Simulation summary

Calculations on GaAl3As4 [No. 215] with PBE yield a volume of the unit cell of 188.4 Å³, a number of atoms in the cell of 8 and a volume per atom of 23.55 Å³.
Calculations on Sc3WRu4 [P4/mmm] with LAK yield a volume of the unit cell (8 atoms) of 133.5 Å³ and a volume per atom of 16.69 Å³.
With LDA, we obtain for cubic HfSrO3 a volume of the unit cell of 66.90 Å³ and a number of atoms in the cell of 5.
Calculations on Ta3W4 [No. 107] with MACE-MPA-0 (machine-learned potential) yield a volume of the unit cell (14 atoms) of 242.3 Å³.